DFT results

formula  space group  case  theory  remark  result
Mg4Pt3In  P4/mmm  -  SCAN+rVV10  doubtful: it includes the strain energy of another functional's geometry  enthalpy of formation -0.83 eV atom⁻¹
C6H8N2O2  P21/c  at 0.5 GPa  HSE06+D3  -  calculated direct band gap 3.320 eV
corundum-type indium(III) sulfide  -  sheared by +4.5% between the [0001] and [1-100] axes  DFT (LDA)  -  energy relative to the unstrained structure 2.840 meV/atom; shear stress 0.932 GPa
TiMn6Al5  Immm  -  r²SCAN + spin-orbit coupling  -  magnetocrystalline anisotropy constant 0.076 MJ/m³; magnetic anisotropy energy (MAE) 0.013 meV per magnetic atom; anisotropy field B_a 0.15 T; hardness parameter κ 0.25; theoretical maximum energy product 133 kJ/m³; magnetization due to electron spin 1.24 T
CaZrSi2O7  C2  La on Ca's site  r²SCAN with HSE06 band edges  further charges may be stable  number of unpaired electrons per defect of charge +1 0.00; number of unpaired electrons per defect of charge 0 1
Pt7Ag  Fm-3m  -  GFN1-xTB (tight binding)  -  atomic volume 17.3 Å3/atom
SmAsTe  Pnma  -  hybrid DFT (HSE06)  4f levels left out  calculated direct band gap 0.52 eV; bandgap calculated with spin–orbit coupling (SOC) 0.44 eV; calculated SOC-corrected minimum direct gap 0.48 eV
W3GaC2  P63/mmc  -  PET-OMAD-S (machine-learned potential)  -  atomic volume 12.2 Å3/atom